Simulation summary

- CdSe3I2 (P-1): r²SCAN conventional cell volume (12 atoms) 436.8 Å³
- O₂Ta (C2/m, no. 12): r2SCAN+rVV10 conventional cell volume (24 atoms) 321.1 Å³
- AuPSe (R-3, no. 148): r²SCAN conventional cell volume (hexagonal axes, 54 atoms) 1365 Å³
- Hf₃Si₂ (P4/mbm, no. 127): GGA-PBE conventional cell volume (10 atoms) 181.4 Å³, volume per atom 18.14 Å³
- NiPRh (P4/nmm, no. 129): MACE-MPA-0 (machine-learned potential) conventional cell volume (Z = 2) 72.55 Å³, volume per atom 12.09 Å³
- CTe₂ (Cmce, no. 64): SCAN+rVV10 conventional cell volume 396.5 Å³, number of atoms in the cell 12
- FeMn₂Pb (P4/mmm, no. 123): GGA-PBEsol (remark: doubtful) conventional cell volume (4 atoms) 58.33 Å³
- C18H20N4NiO6 (P-1): r2SCAN+rVV10 conventional cell volume 429.2 Å³, number of atoms in the cell 49
- FOV (P2₁/c, no. 14): r2SCAN+rVV10 conventional cell volume 129.4 Å³, number of formula units Z 4
- Ga₂O₄Zn spinel: GGA-PBEsol conventional cell volume (Z = 8) 582.7 Å³
- InLaNiO₆Ru (Pc, no. 7): r2SCAN+U conventional cell volume 234.0 Å³, number of atoms in the cell 20
- ScSe₃Y (R3c, no. 161): r2SCAN+rVV10 conventional cell volume (hexagonal axes, Z = 6) 783.0 Å³
- Ca2ZnPuO6 (P21/c): r2SCAN+U conventional cell volume 253.4 Å³, number of atoms in the cell 20, volume per atom 12.67 Å³
- TaW (Cmme, no. 67): GGA-PBEsol conventional cell volume 132.2 Å³, number of atoms in the cell 8, volume per atom 16.52 Å³
- Au₃In₂Pd (P3m1, no. 156): GGA-PBEsol conventional cell volume 111.8 Å³, number of atoms in the cell 6
- TaWSi4 (P4/mmm): r²SCAN conventional cell volume (Z = 1) 83.55 Å³
- CaMnF6 (Fm-3m): SevenNet-0 (machine-learned potential) conventional cell volume (Z = 4) 558.4 Å³
- BiO₆Pb₂Ta (Amm2, no. 38): GGA-PBEsol conventional cell volume 332.8 Å³, number of formula units Z 2
- Co₈Hf₃Ni₄ (Fm-3m, no. 225): r²SCAN conventional cell volume (Z = 8) 1510 Å³
- GaAlNP (P3m1): HISS conventional cell volume (8 atoms) 119.6 Å³, volume per atom 14.95 Å³
- S₈TiWZr₂ (P-3m1, no. 164): r2SCAN+D3(BJ) conventional cell volume 245.6 Å³, number of atoms in the cell 12
- Al₄Ni₃Pt (R3, no. 146): PET-OMAD-S (machine-learned potential) conventional cell volume (hexagonal axes) 304.2 Å³, number of atoms in the cell 24, volume per atom 12.68 Å³
- ordered Zr₀.₅Ti₀.₅O₂ (C2, no. 5): PET-MAD-S 1.6 (machine-learned potential) conventional cell volume (12 atoms) 155.2 Å³
- O₂Sc₃Se₂ (R-3m, no. 166): r²SCAN conventional cell volume (hexagonal axes, Z = 3) 338.3 Å³